Calculated properties

formula; space group; case; theory; result
ordered Sn₀.₂Ge₀.₈Se₀.₆Te₀.₄; I4mm, No. 107; ε_biax = +2% in the (110) plane; LAK; hole effective mass (harmonic mean over directions) 0.112 m0
NaSrVO4; P21/c; -; r2SCAN; conduction-band effective mass 14.00 m0
NaPbScF6; P-31c; -; r2SCAN; "distance to the convex hull 24 meV atom⁻¹; E_coh 4.87 eV/atom; mass density 4.56 g/cm^3; heat of formation with spin-orbit effects included -3.362 eV/atom"
Co₂Zr₃Hf₂; C2/m, No. 12; -; r2SCAN; "modulus of the cobalt nuclear quadrupole coupling e²Qq/h 66.2 MHz; maximum cobalt nuclear quadrupole resonance (NQR) frequency 14.0 MHz"
CaAl2Si2-type BaCd2As2; P-3m1; O on As's site; HSE06; "(1+/1-) CTL above the VBM 0.66 eV; (1+/1-) CTL below the CBM 0.33 eV"
ZrCoSi; Pnma; -; PBEsol+DMFT; "largest screened d-shell local moment in the paramagnetic phase 0.170 μ_B; maximum instantaneous local moment of a d shell 1.414 μ_B; m*/m_band 1.214"
Np₂O₅Cl₄; P1̄, No. 2; -; r2SCAN+rVV10; "distance to the convex hull 104 meV atom⁻¹; E_coh 4.77 eV/atom; mass density 4.78 g/cm^3; heat of formation with spin-orbit effects included -2.137 eV/atom"
Sc₅Ge₃; P6₃/mcm, No. 193; ε_biax = -3% in the (0001) plane; HSE06; calculated bandgap energy 0.00 eV
spiroffite-type Co₂Te₃O₈; -; -; r2SCAN+U and PBEsol+U; "band center of the strongest IR absorption 680 cm^-1; maximum IR mode intensity 1140 km/mol; total integrated IR intensity 9438 km/mol; wavenumber of the highest-lying longitudinal polar phonon 749 cm^-1"
PdZr₆Te₂; P6̄2m, No. 189; -; r2SCAN; average interband ε₂ between 800 and 2500 nm 42
CaBaGe₃; Cmcm, No. 63; -; r2SCAN; "mean Bader atomic volume of barium 27.9 Å^3; mean Bader atomic volume of calcium 15.5 Å^3; mean Bader atomic volume of germanium 31.1 Å^3"
Ag2GaSbS4; Pmn21; -; r2SCAN; r²SCAN bandgap excluding SOC 1.47 eV